Simulation summary

C$_{9}$H$_{9}$CuNO$_{2}$S [P$\bar{1}$, No. 2] by r²SCAN+rVV10 -> net spin moment 0.00 μ_B/atom
BaAgCr$_{2}$O$_{8}$ [P$\bar{1}$, No. 2] by r2SCAN -> net spin moment 0.00 μ_B/atom
SnPd2Pa [Fm-3m, cubic] by r2SCAN -> net spin moment 0.18 μ_B/atom
MnNi [P4/mmm, No. 123] by r²SCAN+D3 -> net spin moment 2.40 μ_B/atom
Zr13Tc2 [I4/m] by r2SCAN -> net spin moment 0.00 μ_B/atom
Zn$_{3}$BeS$_{4}$ [R3m, No. 160] by r2SCAN -> net spin moment 0.00 μ_B/atom
Fe2PdSn [P3m1] by r2SCAN (remark: the magnetic order is undecided) -> net spin moment 1.34 μ_B/atom
MnFe$_{2}$Ni [I4/mmm, No. 139], -1% biaxial strain parallel to (001) by r²SCAN-L -> net spin moment 1.27 μ_B/atom
LiScSi2O6 [C2/c] by HSE06 -> net spin moment 0.00 μ_B/atom
ZrTiN [I4$_{1}$md, No. 109] by r2SCAN -> net spin moment 0.00 μ_B/atom
Ni2ZrO5 [Pnnm] by r²SCAN+U -> net spin moment 0.00 μ_B/atom
Mn$_{3}$N$_{4}$ [Pnma, No. 62] by r2SCAN -> net spin moment 0.00 μ_B/atom
Heusler MnCo$_{2}$Sb [Fm$\bar{3}$m, No. 225] by PBEsol -> net spin moment 1.48 μ_B/atom
CoRuF5 [C2/c] by r²SCAN+U -> net spin moment 0.00 μ_B/atom
VSn$_{2}$PtSe$_{8}$ [P3m1, No. 156], ε_[0001] = -1.6%, uniaxial by HSE06 -> net spin moment 0.09 μ_B/atom
Mo$_{7}$B$_{2}$ [C2/m, No. 12] by r2SCAN -> net spin moment 0.00 μ_B/atom